First-principles data

## TlSnAgS3 [Cmcm, #63]
DFT (LDA) results
median photon energy of the optical transitions: 2.986 eV

## BiAg5SeS3 [P2_1, #4]
r²SCAN+rVV10 results
atomic volume: 20.4 A^3/atom